Computed values

RbRhSe2 in R3m | MS1 | theoretical smallest valence-to-conduction band gap at the same k-point: 1.517 eV
PaAg6Cl12 in R-3 | r2SCAN+rVV10 | Fermi-level density of states g(E_F) in the presence of SOC: 0.48 per eV per atom
bromellite (beryllium oxide), defect pair of F substituting for O and the O vacancy | DFT-HSE06 (remark: F_O–v_O(-2) has rearranged away from the named sites; some electrons of F_O(-3) may be the host's own; some electrons of v_O(-4) may be the host's own; v_O(-4) has rearranged away from the named sites; v_O(-4) may not be converged; the host may rearrange around v_O(-4)) | complex binding energy (positive = bound) for Fermi energy at the conduction band edge: -2.69 eV
VZrCa2O6 in P21/c | r2SCAN+U | theoretical minimum direct band gap: 1.02 eV
Rh3Sr4O10 in I4/mmm | DFT-r2SCAN | worst-axis resistivity scaling figure of merit ρ_0 × λ: 269 ×10⁻¹⁶ Ω m² | spin polarization P of the electric current: -50 %
Y2Sr3Sb4 in R3 | DFT-r2SCAN | formation enthalpy: -1.2 eV per atom
Hf3NbN4 in I4/mmm | DFT-PBEsol | atomic volume: 11 Å³ per atom
Yb2Co12P7 in P-6 | DFT-r2SCAN | average net Bader charge per Yb atom: 1.46 e | average net Bader charge per Co atom: 0.14 e | average net Bader charge per P atom: -0.66 e
RhW in Pmma | DFT-r2SCAN | atomic volume: 15 Å³ per atom
Cr2Tl3LiCl9 in P-3m1 | r2SCAN+U | atomic volume: 24 Å³ per atom
PuMnAl2 in Cmcm | DFT-r2SCAN | r²SCAN fraction of the positive part of CTE(300 K) compensated by modes with γ_i < 0: 0.00 % | r2SCAN full-QHA average linear CTE at 300 K: 21.8 ppm/°C
Ga3RhRu2Sc3 in P-62m | DFT-r2SCAN | N(E_F): 0.60 per eV per atom
PtCuZn in Imm2 | DFT-r2SCAN (remark: metallic, and in good metals electrons carry most of the heat) | B/G: 3.60 | longitudinal elastic wave velocity (v_l): 4.29 km/s | transverse wave speed c_T: 1.93 km/s | average acoustic velocity: 2.18 km/s | T_Debye: 272 K | amorphous limit of the lattice thermal conductivity: 0.80 W/mK
ordered Hf0.25Zr0.75O2 in P1, O self-interstitial, under the most favorable growth conditions for the defect | r2SCAN with HSE06 band edges | defect formation energy of the +2 charge state for E_F at the valence band edge: 1.03 eV | defect formation energy of the +1 charge state for E_F at the valence band edge: 1.82 eV | defect formation energy of the 0 charge state for E_F at the valence band edge: 2.64 eV | defect formation energy of the -1 charge state for E_F at the valence band edge: 5.21 eV | defect formation energy of the -2 charge state for E_F at the valence band edge: 7.01 eV
CuSmO3 in Pnma | r2SCAN+U | modulus of elasticity in shear: 61 GPa | Young modulus: 159 GPa
ordered Hg0.5Cd0.5Te in Pmn21, Hg vacancy, under the most favorable growth conditions for the defect | r2SCAN+rVV10 with HSE06 band edges | defect formation energy E^f for a mid-gap Fermi level: 1.08 eV
RuMo5V6 in Immm | DFT-r2SCAN | atomic volume: 14 Å³ per atom
β-strontium bromide in Fm-3m | DFT-r2SCAN | incompressibility: 31 GPa
Au2BaSiSe4 in I222 | r2SCAN+rVV10 | incompressibility: 35 GPa
Zn2PbRbCsS4 in Cm | PET-OMAD-S (machine-learned potential) | incompressibility: 29 GPa
rock-salt AgBr in Fm-3m | r2SCAN+SOC (remark: The undoped crystal's own electrons and holes change the coefficient by 10 μV/K or more up to 10¹⁸ per cm³ at 900 K, and the second set's often at heavier doping and lower temperature too. Those values hang on the gap, and on giving electrons and holes the same relaxation time. r2SCAN usually makes a gap too narrow. HSE06 gives these bands a gap of 1.92 eV) | n_i(900 K): 4.3e+16 per cm³
BiAgPd2 in P4/mmm | DFT-r2SCAN | worst-axis resistivity scaling figure of merit ρ_0 × λ: 16.7 ×10⁻¹⁶ Ω m²
RuLiCs2Cl6 in P-3m1, 300 K | r2SCAN+rVV10 | cubic anharmonic force as a percentage of the harmonic force at classical thermal displacements: 23 | percentage contribution of four-phonon processes to the scattering of heat-carrying phonons: 12 | wave-like tunneling share of κ_L in percent: 13
hexagonal La2O3 in P-3m1, Al on La's site next to a vacancy of O | DFT-HSE06 (remark: another spin is within 0.1 eV) | magnetic moment (q = -2): 2 μ_B
InAgSO5 in C2/c | HSE06+BSE | E_b (lowest direct exciton): 0.670 eV | n at 589 nm including e–h interaction: 1.858
Zn5TiZr2 in I4/mmm | DFT-r2SCAN | L* (CIELAB colour): 77 | CIELAB a* (+ red, − green): 2 | b* value: 2 | chroma C*: 3
anatase titanium dioxide, defect pair of Al substituting for Ti and Y substituting for Ti | DFT-HSE06 | complex binding energy (positive = bound) for (Al_Ti-Y_Ti)[-2] from Al_Ti[-1] + Y_Ti[-1]: 0.03 eV
RuNbTa2 in P4/mmm | DFT-r2SCAN | Re ε_r at 633 nm wavelength: -2.0 | imaginary part of the dielectric function at 633 nm: 25
Zr4Rh3Pt in Pm | DFT-r2SCAN | single-crystal elastic constant C44: 66.2 GPa | single-crystal elastic constant C55: 40.3 GPa | single-crystal elastic constant C66: 52.1 GPa | single-crystal elastic constant C15: -0.7 GPa | single-crystal elastic constant C25: -0.6 GPa | single-crystal elastic constant C35: 1.2 GPa
IrRuMnTi in F-43m | DFT-r2SCAN | Ti 3d projected DOS at the Fermi level (states/eV per Ti atom): 0.90 | Mn 3d projected DOS at the Fermi level (states/eV per Mn atom): 0.46 | Ru 4d projected DOS at the Fermi level (states/eV per Ru atom): 0.84 | Ir 5d projected DOS at the Fermi level (states/eV per Ir atom): 0.53
Ga3Ta2Zr3 in P63/mcm, face: (1 0 0) | r2SCAN+rVV10 | (100) surface energy (lowest-energy termination): 2.08 J m-2
CrBeCe3S7 in P63, 300 K | DFT-r2SCAN | lattice thermal conductivity: 2.4 W/mK | isotopically pure lattice thermal conductivity: 2.5 W/mK | κ_ph with boundary scattering for 100 nm grains: 1.6 W/mK | lattice component of thermal diffusivity: 1.4 mm²/s | ρc_v: 1.71 MJ/(m³ K) | C_v-weighted anharmonic phonon linewidth as % of frequency: 1.6